First-principles data

| Formula | Space group | Case | Theory | DFT-r2SCAN adsorption energy of atomic oxygen [eV] |
|---|---|---|---|---|
| Y3In5 | Cmcm | (111) surface | DFT (r2SCAN) | -2.262 |